First-principles data

cubic NaFe5O8 (P4_332) / r2SCAN+U / total spin moment: 5.00 μB/formula unit
orthorhombic BaAu2VSe4 (I222) / HSE06 (remark: other calculations of this phase find no net moment) / total spin moment: 1.00 μB/formula unit
triclinic C6H23N3NiO7S (P-1) / rVV10+U (remark: another spin order may be lower) / total spin moment: 2.00 μB/formula unit
hexagonal UOs (P6_3/mmc) / r2SCAN / total spin moment: 1.89 μB/formula unit
Ag16Hg7TiSn8Se32 (Cm) / r2SCAN+rVV10 / total spin moment: 0.00 μB/formula unit
hexagonal Ca10V6O25 (P-6) / r2SCAN+rVV10 / total spin moment: 0.00 μB/formula unit
tetragonal FeMn2Ni (P4/mmm) / PBE (remark: not the ground state) / total spin moment: 1.79 μB/formula unit
orthorhombic SnO (Pmn2_1) / r2SCAN+rVV10 / total spin moment: 0.00 μB/formula unit
rhombohedral Ta2Co3Ru (R-3m) / r2SCAN (remark: doubtful; another spin order may be lower) / total spin moment: 4.76 μB/formula unit
TiTe (P63/mmc) / r2SCAN+rVV10 / total spin moment: 0.00 μB/formula unit
orthorhombic V2O5 (Cmm2) / r2SCAN+U+rVV10 / total spin moment: 0.00 μB/formula unit
LiZr2Rh2CuPbSn (R3m) / r2SCAN+rVV10 / total spin moment: 0.00 μB/formula unit
monoclinic CaHf2N2 (C2/m) / r2SCAN / total spin moment: 0.00 μB/formula unit
KNi2S3 (R-3m) / r2SCAN / total spin moment: 0.00 μB/formula unit
orthorhombic Co2PtMn (Pmmm) / PBEsol+SOC (remark: not the ground state) / total spin moment: 3.26 μB/formula unit
EuSn2Si2 (P42mc) / PBE+U / total spin moment: 0.00 μB/formula unit
YNiPt2 (P4/mmm) / r2SCAN / total spin moment: 0.51 μB/formula unit
orthorhombic Fe3Co5 (Amm2) / r2SCAN / total spin moment: 18.04 μB/formula unit
monoclinic MnAu6Cd (C2/m) / PBEsol (remark: another spin order may be lower) / total spin moment: 4.14 μB/formula unit
tetragonal CuRu2S2Cl (I4/mmm) / r2SCAN / total spin moment: 0.00 μB/formula unit
tetragonal BaCu8As4 (I4/m) / r2SCAN+rVV10 / total spin moment: 0.00 μB/formula unit
MnGe2 (C2/m) / r2SCAN (remark: other calculations of this phase find no net moment) / total spin moment: 0.78 μB/formula unit
MgAlSb (P-3m1) / r2SCAN+rVV10 / total spin moment: 0.00 μB/formula unit
triclinic NaFe2OCl5 (P1) / r2SCAN+U / total spin moment: 0.00 μB/formula unit